First-principles data

Calculations on Ni₃Mn₂CoFe₆ [P4mm] with PBEsol (remark: doubtful; another spin order may be lower) yield a net magnetic moment of 12.66 μB per formula unit.
Calculations on Co2Cu5Ni5 [C2/m] with r2SCAN (remark: another spin order may be lower) yield a total magnetic moment per formula unit of 6.51 μB.
With r2SCAN+rVV10, we obtain for Tl2YCuTe3 [P63/mmc] a total magnetic moment per formula unit of 0.00 μB.
With PBEsol, we obtain for Re₄Ag₂O₁₃ [P2/m] a total magnetic moment of 0.00 μB per formula unit.
Calculations on B2 AuTi [Pm-3m] with PBE (remark: another spin order may be lower) yield a net magnetic moment of 1.00 μB/formula unit.
With rev-vdW-DF2+SOC, we obtain for Mn3PtNi2 [Pmma] (remark: another spin order may be lower) a M_tot per f.u. of 12.72 Bohr magnetons.
Calculations on HfIrCoIn [Imm2] with PBEsol (remark: another spin order may be lower) yield a total magnetic moment of 1.01 μB per formula unit.
With r2SCAN, we obtain for Bi₄Ti₃Gd [Fmmm] a total spin moment per formula unit of 7.23 μB.
With r2SCAN, we obtain for MoFe3Au3ZnSn [P4/nmm] (remark: the magnetic order is undecided) a total magnetic moment of 0.00 μB per formula unit.
Calculations on PdMn [R-3m] with PW91 (remark: not the ground state) yield a magnetic moment of 4.33 μB per formula unit.
With r2SCANh, we obtain for cubic lanthanum aluminate [Pm-3m] a net moment per formula unit of 0.00 μB.
With r2SCAN+rVV10, we obtain for H2OF3 [C2] a magnetic moment of 0.00 μB/formula unit.
With r2SCAN, we obtain for Pd₆Ba₁₂Sb [Im-3] a net moment per formula unit of 0.91 μB.
Calculations on BaRaNH [R-3m] with r2SCAN+rVV10 yield a net magnetic moment of 0.00 μB/formula unit.
Calculations on PdSi₃As₄ [I-42m] with r2SCAN yield a magnetic moment of 0.00 μB/formula unit.
With r2SCAN, we obtain for ZnNi₂Nb [Pmmn] a magnetic moment of 0.75 μB/formula unit.
With r2SCAN, we obtain for monoclinic WCdSr₂O₆ a total spin moment of 0.00 μB per formula unit.
With r2SCAN, we obtain for Zn₅VTi₆ [Cmmm] a magnetic moment per formula unit of 0.00 μB.
With r2SCAN+rVV10, we obtain for SnAu₂BaS₄ [C222₁] a total spin moment of 0.00 μB/formula unit.
With rMS-RPBEl, we obtain for PdCo₂Fe [P3m1] (remark: another spin order may be lower) a magnetic moment of 6.61 μB per formula unit.
With r2SCAN, we obtain for Co3Ni2 [P4/mmm] a M_tot per f.u. of 6.99 Bohr magnetons.
With LDA, we obtain for Zn₃Pt₃PdMn [Pmmm] (remark: another spin order may be lower) a magnetic moment of 4.42 μB/formula unit.
Calculations on AgV₂O₆ [P-1] with TASK (remark: other calculations of this phase find no net moment) yield a magnetic moment per formula unit of 1.00 μB.
Calculations on NpH₂Br [R-3m] with r2SCAN+rVV10 yield a total spin moment of 0.00 μB per formula unit.
Calculations on RhCo [R-3m] with PBEsol (remark: another spin order may be lower) yield a net magnetic moment of 2.28 μB/formula unit.
Calculations on Co₅Ir [P-62m] with PBEsol yield a magnetic moment of 7.95 μB per formula unit.
Calculations on Si₃As₄O₁₂ [R3c] with r2SCAN+rVV10 yield a net moment per formula unit of 0.00 μB.
With r2SCAN, we obtain for Fe₆BGe₂ [P-62m] a total magnetic moment of 13.73 μB/formula unit.
With rev-vdW-DF2, we obtain for Pt7Sb [Fm-3m] a total spin moment of 0.00 μB per formula unit.
Calculations on half-Heusler HfIrSb [F-43m] with r2SCAN+rVV10 yield a total spin moment of 0.00 μB/formula unit.
Calculations on platinum manganese [P4/mmm] with r2SCAN+D4 (remark: in its own antiferromagnetic order) yield a total spin moment of 0.00 μB per formula unit.
Calculations on NiPtCo₅Fe₅ [Imm2] with GAM (remark: another spin order may be lower) yield a magnetic moment of 24.54 μB per formula unit.